First-principles data

W2AgRh in Pmm2, orthorhombic / PET-OMat-S (machine-learned potential) / Voigt–Reuss–Hill shear modulus: 77.00 GPa / polycrystalline Young's modulus (Hill): 208.4 GPa / ν (Hill average): 0.353 / polycrystalline longitudinal elastic wave velocity v_l: 4.702 km/s / polycrystalline transverse sound velocity: 2.240 km/s / Θ_D (elastic): 299.9 K
ordered KSn0.5Ge0.5As0.5Sb0.25P0.25 in Pm, monoclinic, 2 + 2 superlattice / SevenNet-l3i5 (machine-learned potential) / Voigt–Reuss–Hill shear modulus: 10.02 GPa / polycrystalline Young's modulus (Hill): 25.77 GPa / ν (Hill average): 0.286 / polycrystalline longitudinal elastic wave velocity v_l: 3.003 km/s / polycrystalline transverse sound velocity: 1.644 km/s / Θ_D (elastic): 173.0 K
ordered Mg0.75Zn0.25S0.25Te0.25Se0.5 in Amm2, orthorhombic / PET-OMAD-S (machine-learned potential) / Voigt–Reuss–Hill shear modulus: 15.77 GPa / polycrystalline Young's modulus (Hill): 42.54 GPa / ν (Hill average): 0.348 / polycrystalline longitudinal elastic wave velocity v_l: 4.298 km/s / polycrystalline transverse sound velocity: 2.074 km/s / Θ_D (elastic): 234.9 K
Ti4InC2O in P-6m2, hexagonal / MACE-MPA-0 (machine-learned potential) / Voigt–Reuss–Hill shear modulus: 78.67 GPa / polycrystalline Young's modulus (Hill): 202.5 GPa / elastic modulus C11: 292.6 GPa / elastic modulus C12: 98.66 GPa / elastic modulus C13: 83.06 GPa / elastic modulus C33: 313.4 GPa
SrNi2B2N in I4/mmm, tetragonal / SevenNet-0 (machine-learned potential) / Voigt–Reuss–Hill shear modulus: 47.52 GPa / polycrystalline Young's modulus (Hill): 130.3 GPa / elastic modulus C11: 200.8 GPa / elastic modulus C12: 147.8 GPa / elastic modulus C13: 134.3 GPa / elastic modulus C33: 291.2 GPa
HgSnN2 in I-42d, tetragonal / DFT-PBEsol / Voigt–Reuss–Hill shear modulus: 40.73 GPa / polycrystalline Young's modulus (Hill): 110.3 GPa / elastic modulus C11: 157.0 GPa / elastic modulus C12: 112.1 GPa / elastic modulus C13: 109.7 GPa / elastic modulus C33: 153.9 GPa
LiAcFeH6 in P3m1 / PET-OMat-S (machine-learned potential) / Voigt–Reuss–Hill shear modulus: 24.67 GPa / polycrystalline Young's modulus (Hill): 65.22 GPa / elastic modulus C11: 104.0 GPa / elastic modulus C12: 46.09 GPa / elastic modulus C13: 35.49 GPa / elastic modulus C33: 106.4 GPa
Ti2WAl9 in Fmmm, orthorhombic / PET-OMat-S (machine-learned potential) / Voigt–Reuss–Hill shear modulus: 90.05 GPa / polycrystalline Young's modulus (Hill): 216.3 GPa / ν (Hill average): 0.201 / polycrystalline longitudinal elastic wave velocity v_l: 7.184 km/s / polycrystalline transverse sound velocity: 4.394 km/s / Θ_D (elastic): 579.3 K
K5HBr4 in R-3m, rhombohedral / PET-MAD-S 1.6 (machine-learned potential) / Voigt–Reuss–Hill shear modulus: 8.65 GPa / polycrystalline Young's modulus (Hill): 21.57 GPa / elastic modulus C11: 24.03 GPa / elastic modulus C12: 8.22 GPa / elastic modulus C13: 10.03 GPa / elastic modulus C33: 22.91 GPa
In4SnSb2Se in I-42m, tetragonal / MACE-MPA-0 (machine-learned potential) / Voigt–Reuss–Hill shear modulus: 15.36 GPa / polycrystalline Young's modulus (Hill): 40.85 GPa / elastic modulus C11: 52.99 GPa / elastic modulus C12: 34.07 GPa / elastic modulus C13: 33.02 GPa / elastic modulus C33: 52.97 GPa
Y2Pt2Au in Immm / DFT-PBEsol / Voigt–Reuss–Hill shear modulus: 35.55 GPa / polycrystalline Young's modulus (Hill): 97.48 GPa / direction-averaged Drude plasma frequency: 3.751 eV / direction-averaged resistivity scaling figure of merit (ρ_0λ): 19.38 10⁻¹⁶ Ω m² / ν (Hill average): 0.371 / polycrystalline longitudinal elastic wave velocity v_l: 3.758 km/s
La2GaSi in Pmc21, orthorhombic / MACE-MPA-0 (machine-learned potential) / Voigt–Reuss–Hill shear modulus: 32.93 GPa / polycrystalline Young's modulus (Hill): 81.29 GPa / ν (Hill average): 0.234 / polycrystalline longitudinal elastic wave velocity v_l: 4.006 km/s / polycrystalline transverse sound velocity: 2.360 km/s / Θ_D (elastic): 261.6 K
Pd5Cu2Sb in I4/mmm / PET-OMat-S (machine-learned potential) / Voigt–Reuss–Hill shear modulus: 45.15 GPa / polycrystalline Young's modulus (Hill): 123.1 GPa / elastic modulus C11: 209.5 GPa / elastic modulus C12: 104.4 GPa / elastic modulus C13: 137.4 GPa / elastic modulus C33: 171.9 GPa
CaPt3Al2 in P6/mmm, hexagonal / PET-OMat-S (machine-learned potential) / Voigt–Reuss–Hill shear modulus: 71.83 GPa / polycrystalline Young's modulus (Hill): 181.7 GPa / elastic modulus C11: 218.9 GPa / elastic modulus C12: 61.20 GPa / elastic modulus C13: 85.43 GPa / elastic modulus C33: 268.8 GPa
Cu3ScIn2O6 in C2/m, monoclinic / DFT (LDA) / Voigt–Reuss–Hill shear modulus: 38.80 GPa / polycrystalline Young's modulus (Hill): 107.2 GPa / largest normal-mode wavenumber at the simulation cell's Brillouin-zone center: 693.5 cm⁻¹ / ΔH_mix relative to CuInO2 (R-3m) and CuScO2 (R-3m): 25.36 meV per atom / ν (Hill average): 0.382 / polycrystalline longitudinal elastic wave velocity v_l: 5.800 km/s
ordered Si0.5Sn0.5 in Pnnm, orthorhombic / DFT-PBEsol / Voigt–Reuss–Hill shear modulus: 38.56 GPa / polycrystalline Young's modulus (Hill): 95.96 GPa / ν (Hill average): 0.244 / empirical Vickers hardness estimate: 5.822 GPa / polycrystalline longitudinal elastic wave velocity v_l: 5.000 km/s
Tl3Ga3S3Te2Se in P31m, trigonal / DFT (LDA) / Voigt–Reuss–Hill shear modulus: 13.22 GPa / polycrystalline Young's modulus (Hill): 34.28 GPa / elastic modulus C11: 64.50 GPa / elastic modulus C12: 20.87 GPa / elastic modulus C13: 20.51 GPa / elastic modulus C33: 26.39 GPa
ordered Mg1.5Zn0.25Cd0.25RhSi in Cm, monoclinic / SevenNet-l3i5 (machine-learned potential) / Voigt–Reuss–Hill shear modulus: 26.52 GPa / polycrystalline Young's modulus (Hill): 72.28 GPa / ν (Hill average): 0.363 / polycrystalline longitudinal elastic wave velocity v_l: 4.837 km/s / polycrystalline transverse sound velocity: 2.244 km/s / Θ_D (elastic): 294.3 K
Mo2Ga3Si in Fdd2, orthorhombic / SevenNet-0 (machine-learned potential) (remark: doubtful: it relaxed to a cell whose proportions differ from the given one's by over 8%) / Voigt–Reuss–Hill shear modulus: 26.66 GPa / polycrystalline Young's modulus (Hill): 73.42 GPa / ν (Hill average): 0.377 / polycrystalline longitudinal elastic wave velocity v_l: 4.274 km/s / polycrystalline transverse sound velocity: 1.900 km/s / Θ_D (elastic): 252.9 K
CsNa2VSe4 in I-42m, tetragonal / PET-OMat-S+D3(BJ) (machine-learned potential) / Voigt–Reuss–Hill shear modulus: 8.59 GPa / polycrystalline Young's modulus (Hill): 22.77 GPa / elastic modulus C11: 41.40 GPa / elastic modulus C12: 21.37 GPa / elastic modulus C13: 11.17 GPa / elastic modulus C33: 30.36 GPa
TaZr2TiN4 in Pmm2, orthorhombic / SevenNet-l3i5 (machine-learned potential) / Voigt–Reuss–Hill shear modulus: 144.9 GPa / polycrystalline Young's modulus (Hill): 371.7 GPa / ν (Hill average): 0.282 / polycrystalline longitudinal elastic wave velocity v_l: 7.404 km/s / polycrystalline transverse sound velocity: 4.078 km/s / Θ_D (elastic): 606.0 K
In3AlNP3 in Amm2, orthorhombic, on the lattice of Ga3AlNP3 / GFN1-xTB (tight binding) (remark: doubtful: this method may have relaxed the cell to another structure than the given one) / Voigt–Reuss–Hill shear modulus: 16.93 GPa / polycrystalline Young's modulus (Hill): 46.94 GPa
Cs2SnH6 in P-3m1, trigonal / DFT-PBEsol / Voigt–Reuss–Hill shear modulus: 11.08 GPa / polycrystalline Young's modulus (Hill): 27.31 GPa / elastic modulus C11: 38.91 GPa / elastic modulus C12: 12.13 GPa / elastic modulus C13: 9.23 GPa
Co4Ni2Al5In in I4/mmm / PET-OMat-S (machine-learned potential) / Voigt–Reuss–Hill shear modulus: 66.32 GPa / polycrystalline Young's modulus (Hill): 174.7 GPa / largest normal-mode wavenumber at the simulation cell's Brillouin-zone center: 353.6 cm⁻¹ / ΔH_mix relative to Co2NiAl3 (P4/mmm) and Co2NiIn3 (P4/mmm): 43.31 meV per atom / ν (Hill average): 0.317 / polycrystalline longitudinal elastic wave velocity v_l: 6.068 km/s
In2Al2NSb3 in P-4m2, tetragonal / PET-OMAD-S (machine-learned potential) / Voigt–Reuss–Hill shear modulus: 25.61 GPa / polycrystalline Young's modulus (Hill): 67.25 GPa / elastic modulus C11: 97.44 GPa / elastic modulus C12: 35.39 GPa / elastic modulus C13: 47.35 GPa / elastic modulus C33: 84.57 GPa
Sr3Cu2Zn2Sb4 in P-3m1, trigonal / MACE-MPA-0 (machine-learned potential) / Voigt–Reuss–Hill shear modulus: 22.60 GPa / polycrystalline Young's modulus (Hill): 57.71 GPa / elastic modulus C11: 95.16 GPa / elastic modulus C12: 32.97 GPa / elastic modulus C13: 26.08 GPa / elastic modulus C33: 49.58 GPa
ordered Ag2Te0.5Se1.5S in Cm, monoclinic / PET-OMat-S (machine-learned potential) / Voigt–Reuss–Hill shear modulus: 16.82 GPa / polycrystalline Young's modulus (Hill): 45.74 GPa / largest normal-mode wavenumber at the simulation cell's Brillouin-zone center: 218.8 cm⁻¹ / ν (Hill average): 0.360 / polycrystalline longitudinal elastic wave velocity v_l: 3.386 km/s / polycrystalline transverse sound velocity: 1.584 km/s
GaAl3Sb4 in Pm / DFT-PBEsol / Voigt–Reuss–Hill shear modulus: 28.67 GPa / polycrystalline Young's modulus (Hill): 72.94 GPa / ν (Hill average): 0.272 / empirical Vickers hardness estimate: 4.329 GPa / polycrystalline longitudinal elastic wave velocity v_l: 4.490 km/s
Y4As3N in Pm-3m, cubic / vdW-DF2 / Voigt–Reuss–Hill shear modulus: 55.71 GPa / polycrystalline Young's modulus (Hill): 134.6 GPa / largest normal-mode wavenumber at the simulation cell's Brillouin-zone center: 216.6 cm⁻¹ / ν (Hill average): 0.208 / polycrystalline longitudinal elastic wave velocity v_l: 5.422 km/s / polycrystalline transverse sound velocity: 3.291 km/s
ScRu2BP in Cmcm, on the lattice of YRu2BP / MACE-MPA-0 (machine-learned potential) / Voigt–Reuss–Hill shear modulus: 46.29 GPa / polycrystalline Young's modulus (Hill): 125.5 GPa / ν (Hill average): 0.356 / polycrystalline longitudinal elastic wave velocity v_l: 5.710 km/s / polycrystalline transverse sound velocity: 2.700 km/s / Θ_D (elastic): 365.9 K
RhSnPb in Pba2, orthorhombic, 2 + 2 superlattice / MACE-MPA-0 (machine-learned potential) / Voigt–Reuss–Hill shear modulus: 29.52 GPa / polycrystalline Young's modulus (Hill): 78.86 GPa / ν (Hill average): 0.336 / polycrystalline longitudinal elastic wave velocity v_l: 3.344 km/s / polycrystalline transverse sound velocity: 1.664 km/s / Θ_D (elastic): 197.6 K
Mg2CrSO8 in Amm2, orthorhombic / DFT-r2SCAN / Voigt–Reuss–Hill shear modulus: 50.02 GPa / polycrystalline Young's modulus (Hill): 122.0 GPa / largest normal-mode wavenumber at the simulation cell's Brillouin-zone center: 1169 cm⁻¹ / ΔH_mix relative to MgCrO4 (Cmcm) and MgSO4 (Cmcm): 10.80 meV per atom / ν (Hill average): 0.220 / polycrystalline longitudinal elastic wave velocity v_l: 6.661 km/s